Simulation summary

Within r2SCAN meta-GGA, Li₅Ir₂GaSi₂ (No. 166) is found to have a volume of the conventional unit cell (hexagonal axes, 30 atoms) of 439.2 Å³ and a volume per atom of 14.64 Å³.